Simulation summary

MgRhSn in P-62m; DFT (r2SCAN); unscreened intraband plasma energy 4.51 eV; lowest principal unscreened plasma frequency 4.24 eV; energy of the lowest plasmon mode 16.18 eV; localised surface plasmon Q factor (−ε_1/ε_2) for 633 nm light 0.42; total solar absorptance of an opaque surface 40 %; T_lum (film thickness 10 nm) 36 %